DFT-r2SCAN predicts that Ba$_{2}$Pt$_{4}$In$_{3}$Bi in P$\bar{4}$m2 has a resistivity × MFP, worst axis of 77.9 ×10⁻¹⁶ Ω m². DFT-r2SCAN gives Y$_{3}$Au$_{4}$Sn$_{4}$ in Immm a resistivity × MFP, worst axis of 80.7 ×10⁻¹⁶ Ω m². DFT-r2SCAN gives Ca$_{2}$Ni$_{5}$Ga$_{4}$ in Fmmm a resistivity × MFP, worst axis of 34.0 ×10⁻¹⁶ Ω m². DFT-r2SCAN predicts that La$_{2}$Au$_{15}$Sn$_{2}$ in R$\bar{3}$m has a resistivity × MFP, worst axis of 25.5 ×10⁻¹⁶ Ω m².